{"formula": "NPSe", "sg": "P32, trigonal", "xc": "SevenNet-l3i5 (machine-learned potential)", "unit cell volume [Å³]": 172.3, "number of atoms in the cell": 9, "volume per atom [Å³]": 19.15}
{"formula": "TiPdGe", "sg": "P-62m", "xc": "r²SCAN", "volume of the conventional unit cell [Å³]": 139.9, "number of formula units Z": 3}
{"formula": "CsCl-type LiAg", "sg": "Pm-3m", "xc": "GGA-PBEsol", "volume of the conventional unit cell [Å³]": 30.07, "number of formula units Z": 1}
{"formula": "Ba2H6Zn", "sg": "P-3m1, trigonal", "xc": "r²SCAN", "unit-cell volume (9 atoms) [Å³]": 120.5, "volume per atom [Å³]": 13.38}
{"formula": "Al2As2Ca", "sg": "R-3m, rhombohedral", "xc": "HSE06+D3", "cell volume (hexagonal axes, Z = 3) [Å³]": 333.9, "volume per atom [Å³]": 22.26}
{"formula": "beta-InSe", "sg": "P63/mmc", "xc": "optB86b-vdW", "unit cell volume [Å³]": 239.0, "number of atoms in the cell": 8}
{"formula": "CdMgSe2", "sg": "I-42d, tetragonal", "xc": "MACE-MPA-0 (machine-learned potential)", "unit cell volume [Å³]": 457.2, "number of formula units Z": 4}
{"formula": "GaAl2N3", "sg": "P-3m1", "xc": "PET-OMat-S (machine-learned potential)", "cell volume (12 atoms) [Å³]": 106.2}
{"formula": "Ca2PbSnSi2O10", "sg": "P21", "xc": "r²SCAN", "unit cell volume [Å³]": 427.5, "number of formula units Z": 2}
{"formula": "AsAuCsRb", "sg": "P21/m, monoclinic", "xc": "r2SCAN+rVV10", "volume of the unit cell [Å³]": 269.8, "number of atoms in the cell": 8, "volume per atom [Å³]": 33.72}
{"formula": "KIrSe2", "sg": "R3m", "xc": "GGA-PBEsol", "unit cell volume (hexagonal axes) [Å³]": 272.1, "number of formula units Z": 3, "volume per atom [Å³]": 22.67}
{"formula": "Ba3InLaO12W2", "sg": "R3m, rhombohedral", "xc": "r²SCAN", "unit cell volume (hexagonal axes) [Å³]": 786.0, "number of formula units Z": 3}
{"formula": "Ni3S2Sn2", "sg": "R-3m, rhombohedral", "xc": "SevenNet-0 (machine-learned potential)", "cell volume (hexagonal axes) [Å³]": 350.3, "number of formula units Z": 3}
{"formula": "CdSe2Sn", "sg": "P-4m2, tetragonal", "xc": "PET-OMat-S (machine-learned potential)", "cell volume [Å³]": 272.6, "number of atoms in the cell": 8, "volume per atom [Å³]": 34.07}
{"formula": "Cm2Ta2O7Cl2", "sg": "C2/m, monoclinic", "xc": "r²SCAN", "unit cell volume (26 atoms) [Å³]": 379.3}
{"formula": "Cu2GaInS4", "sg": "I-4, tetragonal", "xc": "GGA-PBEsol", "volume of the unit cell [Å³]": 312.2, "number of atoms in the cell": 16, "volume per atom [Å³]": 19.51}
{"formula": "B2MgO2Ti2", "sg": "R-3m, rhombohedral", "xc": "GGA-PBE", "conventional cell volume (hexagonal axes) [Å³]": 194.5, "number of atoms in the cell": 21, "volume per atom [Å³]": 9.260}
{"formula": "GeTi2", "sg": "R-3m, rhombohedral", "xc": "GGA-PBE", "volume of the conventional unit cell (hexagonal axes) [Å³]": 165.1, "number of atoms in the cell": 9}
{"formula": "Al2CuIrMo2", "sg": "F222, orthorhombic", "xc": "GGA-PBEsol", "unit cell volume (Z = 4) [Å³]": 352.2}
{"formula": "PSb3Te6", "sg": "P21/m, monoclinic", "xc": "HSE06+D3", "unit cell volume [Å³]": 609.4, "number of atoms in the cell": 20, "volume per atom [Å³]": 30.47}
{"formula": "GaMgPd2", "sg": "Fm-3m, cubic", "xc": "LDA", "unit-cell volume (16 atoms) [Å³]": 228.4, "volume per atom [Å³]": 14.27}
{"formula": "B4Co5NiSc2", "sg": "Cmmm, orthorhombic", "xc": "GGA-PBEsol", "volume of the conventional unit cell (24 atoms) [Å³]": 239.0, "volume per atom [Å³]": 9.958}
{"formula": "CuGa3", "sg": "Immm, orthorhombic", "xc": "r²SCAN", "unit cell volume [Å³]": 266.4, "number of formula units Z": 4}
{"formula": "CSiTa3", "sg": "Cmcm, orthorhombic", "xc": "HISS", "unit cell volume (20 atoms) [Å³]": 279.5}
{"formula": "ZrP2Se6", "sg": "P42/m", "xc": "r2SCAN+rVV10", "volume of the conventional unit cell (Z = 2) [Å³]": 485.6, "volume per atom [Å³]": 26.98}
{"formula": "O7Ti2V2", "sg": "C2/m, monoclinic", "xc": "r2SCAN+U", "conventional cell volume (Z = 2) [Å³]": 266.6}
{"formula": "AgAl3Ga3", "sg": "P-1, triclinic", "xc": "r²SCAN", "unit cell volume (14 atoms) [Å³]": 234.6}
{"formula": "rutile TiO2", "sg": "P42/mnm", "xc": "GGA-PBE", "cell volume [Å³]": 64.23, "number of atoms in the cell": 6}
{"formula": "Cr2TeSeBr", "sg": "Pnma", "xc": "r²SCAN", "volume of the conventional unit cell [Å³]": 489.6, "number of atoms in the cell": 20, "volume per atom [Å³]": 24.48}
{"formula": "Sc3Pd2Zn3Ga", "sg": "P-6", "xc": "PBEsol+D3(BJ)-ATM", "unit cell volume (Z = 1) [Å³]": 145.6}
{"formula": "La2AgPb", "sg": "Fm-3m", "xc": "r²SCAN", "volume of the conventional unit cell (Z = 4) [Å³]": 483.3}
{"formula": "CaCdH4O4", "sg": "P2/m, monoclinic", "xc": "PBE+D3(BJ)", "unit cell volume (Z = 1) [Å³]": 103.2}